First-principles data

1. amorphous Al2SiO5, La on Al's site: hybrid DFT (HSE06) (remark: this method failed its lab check; a learned potential made the glass; HSE06 spreads holes too much in silica) standard deviation over sites of the transition level above valence band (+1/0) 0.34 eV
2. a-Zr2Al2O7, substitutional P impurity at the Al site: hybrid DFT (HSE06) (remark: this method failed its lab check; a learned potential made the glass) standard deviation over sites of the transition level above valence band (0/-1) 0.43 eV, standard deviation over sites of the transition level above valence band (+2/0) 0.33 eV
3. amorphous HfSiO4, Ce on Si's site: hybrid DFT (HSE06) (remark: this method failed its lab check; a learned potential made the glass) standard deviation over sites of the transition level above valence band (0/-1) 0.41 eV
4. a-Na2Si2O5, substitutional Ti impurity at the Si site: hybrid DFT (HSE06) (remark: this method failed its lab check; a learned potential made the glass; HSE06 spreads holes too much in silica; often metastable) standard deviation over sites of the transition level above valence band (-1/-2) 0.23 eV
5. a-Al2HfO5, substitutional Ba impurity at the Al site: hybrid DFT (HSE06) (remark: this method failed its lab check; a learned potential made the glass) standard deviation over sites of the transition level above valence band (0/-1) 0.29 eV
6. a-Ta2O5, substitutional Ga impurity at the Ta site: hybrid DFT (HSE06) (remark: this method failed its lab check; a learned potential made the glass; the carrier often lies away from the defect; often metastable) standard deviation over sites of the transition level above valence band (-3/-4) 0.49 eV
7. a-ZrSiO4, Ag in an interstitial position: hybrid DFT (HSE06) (remark: this method failed its lab check; a learned potential made the glass) standard deviation over sites of the transition level above valence band (+2/+1) 0.13 eV, standard deviation over sites of the transition level above valence band (+1/0) 0.43 eV, standard deviation over sites of the transition level above valence band (0/-1) 0.49 eV, standard deviation over sites of the transition level above valence band (+1/-1) 0.42 eV
8. a-Si3N4, substitutional C impurity at the Si site: hybrid DFT (HSE06) (remark: this method failed its lab check in oxides; a learned potential made the glass; the carrier often lies away from the defect) standard deviation over sites of the transition level above valence band (+1/0) 0.24 eV
9. a-GeO2, substitutional Y impurity at the Ge site: hybrid DFT (HSE06) (remark: this method failed its lab check; a learned potential made the glass) standard deviation over sites of the transition level above valence band (0/-1) 0.26 eV
10. amorphous AlN, C on N's site: hybrid DFT (HSE06) (remark: this method failed its lab check in oxides; a learned potential made the glass) standard deviation over sites of the transition level above valence band (+2/+1) 0.47 eV, standard deviation over sites of the transition level above valence band (+1/0) 0.66 eV, standard deviation over sites of the transition level above valence band (0/-1) 0.32 eV, standard deviation over sites of the transition level above valence band (+2/0) 0.40 eV, standard deviation over sites of the transition level above valence band (+1/-1) 0.43 eV
11. amorphous InGaZnO4, Re on In's site: hybrid DFT (HSE06) (remark: this method failed its lab check; a learned potential made the glass; only 3 of 6 sites gave a value) standard deviation over sites of the transition level above valence band (+1/0) 0.34 eV, standard deviation over sites of the transition level above valence band (+2/0) 0.19 eV
12. a-Ga2O3, substitutional W impurity at the Ga site: hybrid DFT (HSE06) (remark: this method failed its lab check; a learned potential made the glass; often metastable) standard deviation over sites of the transition level above valence band (+1/0) 0.31 eV, standard deviation over sites of the transition level above valence band (0/-1) 0.24 eV, standard deviation over sites of the transition level above valence band (+2/0) 0.20 eV
13. a-La2O3, substitutional Tl impurity at the La site: hybrid DFT (HSE06) (remark: this method failed its lab check; a learned potential made the glass) standard deviation over sites of the transition level above valence band (+1/0) 0.18 eV, standard deviation over sites of the transition level above valence band (0/-1) 0.23 eV, standard deviation over sites of the transition level above valence band (-1/-2) 0.27 eV, standard deviation over sites of the transition level above valence band (0/-2) 0.25 eV
14. a-SrTiO3, substitutional Eu impurity at the Sr site: hybrid DFT (HSE06) (remark: this method failed its lab check; a learned potential made the glass; the carrier often lies away from the defect) standard deviation over sites of the transition level above valence band (0/-1) 0.15 eV
15. a-WO3, substitutional Zr impurity at the W site: hybrid DFT (HSE06) (remark: this method failed its lab check; a learned potential made the glass) standard deviation over sites of the transition level above valence band (0/-1) 0.34 eV, standard deviation over sites of the transition level above valence band (-1/-2) 0.45 eV, standard deviation over sites of the transition level above valence band (0/-2) 0.26 eV
16. a-Si4N2O5, substitutional Sb impurity at the Si site: hybrid DFT (HSE06) (remark: this method failed its lab check in oxides; a learned potential made the glass; HSE06 spreads holes too much in silica) standard deviation over sites of the transition level above valence band (+1/0) 0.77 eV, standard deviation over sites of the transition level above valence band (0/-1) 0.42 eV, standard deviation over sites of the transition level above valence band (+1/-1) 0.53 eV